Crystal, Symmetry, Functional, Unit cell volume [Å³], Number of atoms in the cell, Volume per atom [Å³]
TaVN, P4/nmm, PBE, 70.32, 6, 11.72